DFT results

Compound, Space group, Method, Result
YNi2C2, Fddd, r2SCAN, volume of the unit cell (40 atoms) 456.5 Å³
KNbF6, "Cmcm, #63", PBE, volume of the unit cell (Z = 4) 880.6 Å³; volume per atom 27.52 Å³
CsYS2, "R-3m, #166", PBEsol, volume of the unit cell (hexagonal axes) 335.4 Å³; number of formula units Z 3
Ta6PdPt, "Pm-3, #200", HSE06, volume of the unit cell (8 atoms) 136.9 Å³
HoCoB5O10, "P2_1/c, #14", r2SCAN+U, volume of the unit cell (68 atoms) 601.8 Å³; volume per atom 8.850 Å³
KZnAs, "P6_3/mmc, #194", HSE06, volume of the unit cell (Z = 2) 161.1 Å³
ZnSiO3, "C2/m, #12", PBE, volume of the unit cell (20 atoms) 196.1 Å³
Cu3Ag, "I4/mmm, #139", HSE06, volume of the unit cell (Z = 2) 107.9 Å³; volume per atom 13.49 Å³
Cs3AlBi2, "C2/m, #12", r2SCAN+rVV10, volume of the unit cell (Z = 4) 1136 Å³
Hf6FeSb2, "P-62m, #189", r2SCAN, volume of the unit cell 185.2 Å³; number of formula units Z 1
Eu2PF2, "P-3m1, #164", r2SCAN, volume of the unit cell (Z = 1) 98.90 Å³; volume per atom 19.78 Å³
TlBiSe2, "R-3m, #166", MACE-MPA-0 (machine-learned potential), volume of the unit cell (hexagonal axes) 372.7 Å³; number of atoms in the cell 12
Ga3AlN4, Pmc21, GFN1-xTB (tight binding), volume of the unit cell 204.8 Å³; number of atoms in the cell 16; volume per atom 12.80 Å³
C16H14Br2CuN2O4, C2/c, r2SCAN+rVV10, volume of the unit cell 1597 Å³; number of atoms in the cell 156
Ge10Si3O26, P42/mnm, r2SCAN, volume of the unit cell (Z = 2) 698.9 Å³
GdThTe6, "Amm2, #38", r2SCAN+rVV10, volume of the unit cell (16 atoms) 496.5 Å³